| Compound | Symmetry | Theory | Bulk modulus B [GPa] |
|---|---|---|---|
| Sc2W3C5 | #194 | DFT-PBE | 278 |